First-principles data

We ran PBEsol on Sr2HgGe (P4/mmm) (P4/mmm order with 67% unlike pairs) and found that its volume per atom is 29 Å^3/atom. We ran r2SCAN on HfInNiPd (#216) and found that its L* is 71, its a* coordinate in CIELAB color space is 6, its b* (CIELAB color) is 5 and its chroma (C*ab) is 8. When ordered CuAlTe1.5Se0.5 (#5) is calculated with r2SCAN + SOC, the intrinsic Seebeck coefficient at 900 K with DOS scattering is -716 uV/K. When zinc aluminum selenide (#121) is calculated with r2SCAN, the convex hull distance ΔE_hull is 9 meV atom⁻¹, the cohesion energy is 3.66 eV/atom and the theoretical density is 4.30 g/cc. Experiment gives ZnAl2Se4 (chalcopyrite type, I-4) a density of 4.37 g/cm³. When N_O in smithsonite (zinc(II) carbonate) (#167) is calculated with r2SCAN with HSE06 band edges, the E(1+/0) - E_VBM is 0.49 eV, the E_CBM - E(1+/0) is 5.34 eV, the E(0/1−) - E_VBM is 2.48 eV and the E_CBM - E(0/1−) is 3.34 eV. We ran r2SCAN linear response on Fe4ScZr (#216) (transition: Curie) and found that its linear-response mean-field estimate of the Curie point is 1926 K, its linear-response Curie–Weiss temperature ΘCW is 1926 K, its linear-response magnon bandwidth W is 818 meV and its spin-wave stiffness D from linear response is 768 meV Å². When Co4CuNi (#174) is calculated with EAM (force field), the volume per atom is 11 Å^3/atom. We ran PBEsol on RaCaPd2O6 (P3m1) and found that its effective mass of electrons is 2.61 m₀. When V_In in a-O60In40 is calculated with HSE06 (remark: this method failed its lab check; a learned potential made the glass; often metastable), the site-to-site spread (1σ) of the (-1/-2) transition level above the valence band maximum is 0.29 eV. We ran r2SCAN-L on tetrachlorotitanium (#14) and found that its a-axis lattice constant is 9.770 Å, its cell length b is 6.539 Å, its cell length c is 9.796 Å and its β is 101.99 deg. When Cu6Fe2SnS8 (P-4m2) is calculated with HSE06, the calculated band gap is 1.0 eV. We ran r2SCAN+rVV10 on amorphous In74W18Zn8 oxide (remark: a learned potential made the glass; this method failed its lab check; its conductivities tend to be low) and found that its Allen-Feldman thermal conductivity at 100 K is 0.413 W/mK, its Allen-Feldman thermal conductivity at 150 K is 0.534 W/mK, its Allen-Feldman thermal conductivity at 200 K is 0.616 W/mK, its Allen-Feldman thermal conductivity at 250 K is 0.673 W/mK, its Allen-Feldman thermal conductivity at 400 K is 0.761 W/mK and its Allen-Feldman thermal conductivity at 500 K is 0.787 W/mK. We ran r2SCAN+rVV10 on InNbOCl4 (C2) and found that its size of the Nb NMR quadrupolar coupling CQ is 102 MHz, its highest zero-field quadrupole resonance frequency of the Nb nuclei is 17.0 MHz, its oxygen electric field gradient (Vzz) is -1.85 ×10²¹ V/m², its O quadrupolar asymmetry parameter ηQ is 0.14, its size of the O NMR quadrupolar coupling CQ is 1.14 MHz and its highest zero-field quadrupole resonance frequency of the O nuclei is 0.341 MHz. We ran HSE06 on C36H34N2NiO6 (P-1) and found that its calculated minimum direct band gap is 2.85 eV. When a neutral Ta-on-Mo antisite in TiTaMo2Co12 (P-6m2) (48-atom cell) is calculated with r2SCAN+SOC, the density of states within about 0.4 eV of the Fermi energy is 0.862 states/eV per atom. We ran r2SCAN on BaSr3Zn4 (P4/mmm) and found that its PDOS(EF) of barium 5d orbitals per eV per atom of Ba is 0.86, its PDOS(EF) of strontium 4d orbitals per eV per atom of Sr is 0.74 and its PDOS(EF) of zinc 3d orbitals per eV per atom of Zn is 0.004. When Ba2CrO4 (#62) is calculated with r2SCAN+U, the electron effective mass along a is 1.2 m₀, the conduction-band effective mass along c is 1.4 m₀ and the b-axis electron effective mass is 1.6 m₀. We ran r2SCAN on LaNi4In (F-43m) and found that its average Bader charge of La is 1.25 e, its average Bader charge of Ni is -0.38 e and its average Bader charge of In is 0.28 e. When the Co4Fe3Si(100) surface (#139) is calculated with r2SCAN, the E_vac − EF is 4.9 eV. We ran HSE06 on ordered InAs0.25P0.75 (#38) (temperature: 300) and found that its highest principal lattice thermal conductivity at 300 K from the Peierls–Boltzmann equation with the HSE06 hybrid functional is 43.97 W/mK, its mean phonon thermal conductivity κph at 300 K for isotopically pure material (Boltzmann transport, HSE06) is 41.38 W/mK, its Γ_4ph/Γ_total of heat-carrying modes (300 K, BTE, HSE06) is 25.1 %, its mean free path above which phonons carry half of the heat at 300 K (Boltzmann transport, HSE06) is 752.6 nm, its a-axis lattice thermal conductivity at 300 K (BTE, HSE06) is 43.97 W/mK and its lattice thermal conductivity along the b axis at 300 K from the Boltzmann transport equation with HSE06 is 39.28 W/mK. We ran r2SCAN on Ga2Ti (#65) and found that its stiffness matrix element C44 is 77.5 GPa, its stiffness matrix element C55 is 88.7 GPa and its stiffness matrix element C66 is 74.4 GPa. When La3Cu2Au3 (Cmcm) is calculated with r2SCAN, the Au 5d electron count per atom (filled states) is 9.6 and the mean energy of the filled gold 5d states measured from the Fermi level is -5.04 eV. When SrCu4Ge3 (P4/mmm) (on the lattice of SrAg4Ge3) is calculated with PBEsol, the K0 is 22 GPa. When antifluorite Mg2Ge (Fm-3m) is calculated with SCAN, the theoretical density is 3.16 g/cc. Measurements on it find a density of 3.09 g/cm³ (298 K).